Computed values

Zn₅Cu₁₂PbGe₆Se₂₄ (C2) by HSE06 hybrid DFT -> volume of the unit cell (Z = 2) 2171 Å³, volume per atom 22.61 Å³